Calculated properties

La3MgAlTe7 [#173] was studied in r²SCAN+rVV10, where its calculated slope of the minimum direct gap vs. ln(V/V0) equals 0.38 eV and its bulk modulus B equals 39.9 GPa.
K2Sn2Se5 [#15] was studied in r²SCAN+rVV10, where its calculated slope of the minimum direct gap vs. ln(V/V0) equals 1.94 eV and its bulk modulus B equals 24.7 GPa.
Rb3BP2 [#15] was studied in r²SCAN+rVV10, where its calculated slope of the minimum direct gap vs. ln(V/V0) equals -0.34 eV and its bulk modulus B equals 19.9 GPa.